DFT results

r2SCAN predicts that Zr2CuSb3 (zirconium copper antimonide) [P-4m2] has a magnetic moment per formula unit of 0.00 μB.

optB86b-vdW gives Ca2La2InI5 (calcium lanthanum indium iodide) [C2/m] a magnetic moment per formula unit of 0.00 μB.

r2SCAN predicts that TiOF2 [P2/m] has a magnetic moment per formula unit of 0.00 μB.

r2SCAN predicts that CsTeO3 [Fm-3m] has a magnetic moment per formula unit of 0.00 μB.

PBEsol predicts that Pt2ZnAl2Si [I-42d] has a magnetic moment per formula unit of 0.00 μB.

r2SCAN predicts that Li2SrSnS4 (lithium strontium tin sulfide) [I-42m] has a magnetic moment per formula unit of 0.00 μB.

r2SCAN+rVV10 gives alpha-P4S5 a magnetic moment per formula unit of 0.00 μB.

r2SCAN+U predicts that Li15CuNi4(PO4)8 [P1] (remark: the magnetic order is undecided) has a magnetic moment per formula unit of 8.00 μB.